Formula, Symmetry, Theory, Cell volume V [Å³], Number of atoms in the cell
arsenic, Pm-3m, PBEsol+D3(BJ), 18.77, 1